Calculated properties

[r²SCAN] ScRu₂IrC (P4/mmm): field gradient Vzz (Sc) = 0.07 ×10²¹ V/m², field gradient's asymmetry (Sc) = 0.00, quadrupole coupling size (Sc) = 0.374 MHz, highest NQR line (Sc) = 0.080 MHz, field gradient Vzz (Ru) = 4.14 ×10²¹ V/m²
[r2SCAN+rVV10] La₇PS₅ (Cmcm): field gradient Vzz (P) = 2.72 ×10²¹ V/m², field gradient's asymmetry (P) = 0.60
[r2SCAN+rVV10] La3PoI7 (P3m1): field gradient Vzz (La) = 2.48 ×10²¹ V/m², field gradient's asymmetry (La) = 0.22, quadrupole coupling size (La) = 12.3 MHz, highest NQR line (La) = 2.63 MHz, field gradient Vzz (Po) = 10.7 ×10²¹ V/m², field gradient's asymmetry (Po) = 0.00
[r²SCAN] Ca₂RhAg₃ (R3̄m): field gradient Vzz (Ag) = -12.4 ×10²¹ V/m², field gradient's asymmetry (Ag) = 0.20
[r2SCAN+rVV10] Cs₃La₂BiSe₆ (C2/m): field gradient Vzz (La) = 4.91 ×10²¹ V/m², field gradient's asymmetry (La) = 0.01, quadrupole coupling size (La) = 24.4 MHz, highest NQR line (La) = 5.24 MHz, field gradient Vzz (Bi) = -6.52 ×10²¹ V/m², field gradient's asymmetry (Bi) = 0.04
[r²SCAN] BaCu₂HfS₄ (I222): field gradient Vzz (Ba) = 6.49 ×10²¹ V/m², field gradient's asymmetry (Ba) = 0.41, quadrupole coupling size (Ba) = 37.0 MHz, highest NQR line (Ba) = 19.0 MHz, field gradient Vzz (Cu) = -8.90 ×10²¹ V/m², field gradient's asymmetry (Cu) = 0.05
[r²SCAN] Zr6O (P-31m): field gradient Vzz (Zr) = -3.99 ×10²¹ V/m², field gradient's asymmetry (Zr) = 0.92, quadrupole coupling size (Zr) = 17.0 MHz, highest NQR line (Zr) = 4.55 MHz, field gradient Vzz (O) = -0.28 ×10²¹ V/m², field gradient's asymmetry (O) = 0.00
[r2SCAN+rVV10] ZnGaAlTe₂Se₂ (C2): field gradient Vzz (Zn) = -1.06 ×10²¹ V/m², field gradient's asymmetry (Zn) = 0.47, quadrupole coupling size (Zn) = 3.11 MHz, highest NQR line (Zn) = 0.897 MHz, field gradient Vzz (Ga) = -1.06 ×10²¹ V/m², field gradient's asymmetry (Ga) = 0.39
[r²SCAN] Ca3ScAl8 (R3m): field gradient Vzz (Sc) = 0.14 ×10²¹ V/m², field gradient's asymmetry (Sc) = 0.00, quadrupole coupling size (Sc) = 0.725 MHz, highest NQR line (Sc) = 0.155 MHz
[r²SCAN] Ba2Au5Sn3 (Ibam): field gradient Vzz (Ba) = -1.97 ×10²¹ V/m², field gradient's asymmetry (Ba) = 0.86, quadrupole coupling size (Ba) = 11.3 MHz, highest NQR line (Ba) = 6.29 MHz
[r2SCAN+U] CoNpF₆ (R3̄m): field gradient Vzz (Co) = 9.15 ×10²¹ V/m², field gradient's asymmetry (Co) = 0.00, quadrupole coupling size (Co) = 92.9 MHz, highest NQR line (Co) = 19.9 MHz, field gradient Vzz (F) = 8.11 ×10²¹ V/m², field gradient's asymmetry (F) = 0.07
[r²SCAN] Ca₃AgGe₃ (C2/m): field gradient Vzz (Ag) = 7.85 ×10²¹ V/m², field gradient's asymmetry (Ag) = 0.41